We ran DFT-r2SCAN on CaSc<sub>5</sub>Ag<sub>6</sub> (Immm, No. 71) and found that its L* (CIELAB colour) is 69, its a* value is 6, its CIELAB b* is 3 and its colour coordinate C* (CIELAB) is 7.

When LaNi<sub>4</sub>Cu (Cmmm, No. 65) is calculated with DFT-r2SCAN, the L* (CIELAB colour) is 82, the a* value is -1, the CIELAB b* is 4 and the colour coordinate C* (CIELAB) is 4.